First-principles data

[r2SCAN+SOC] Sc2ZrCo9 [R-3m, #166]: MAE/V = 3.04 MJ/m³, MAE = 0.33 meV per magnetic atom, anisotropy field B_a = 8.7 T, magnetic hardness parameter κ = 2.22, theoretical limit of the magnetic energy product (BH)_max = 154 kJ/m³, total spin magnetisation (μ₀M_spin) = 0.88 T
[DFT (r2SCAN)] Ca2La2CuTi3O12 [P4/mmm, #123]: electron effective mass m* = 0.65 m_e
[DFT (r2SCAN)] BaAl4Sb2O12 (101) [I4/m, #87], outermost layer Al, subsurface 2 O: occupied surface-state energy referenced to the valence band top = 0.45 eV, empty surface state depth below E_C = 0.75 eV, mean in-plane tensile surface stress = -0.3 N/m
[r2SCAN+rVV10 shifted to the HSE06 gap] La2Te2S [Ibam]: computed absorption onset energy minus bandgap = 1.24 eV, absorption threshold for vertical transitions at α = 10 μm⁻¹ = 2.88 eV, α_dir(589 nm) = 2.9 per μm, ideal solar cell efficiency for a 0.5 μm thick absorber with direct absorption only = 6.8 %
[r2SCAN+U] Li4FeRuO6 [C2, #5]: energy above the convex hull = 1 meV per atom, calculated density = 4.35 g/cm^3
[DFT (r2SCAN)] LuPt2Si [Pnma, #62], dilute point defect B_{Si} (remark: with a chemical potential of -1.17 eV for the replaced atom): dissolution energy from the elemental solute = 0.44 eV
[DFT (r2SCAN)] SrHo2S4 [Pnma, #62], at 300 K: Λ_median of heat-carrying phonons = 37 nm, median velocity of the phonons responsible for heat conduction = 2.2 km s⁻¹, κ-weighted median phonon relaxation time = 11 ps
[BEEF-vdW] GaAlPAs [P3m1, #156], +1.5% biaxial strain in the (0001) plane: electron effective mass m* = 0.08 m_e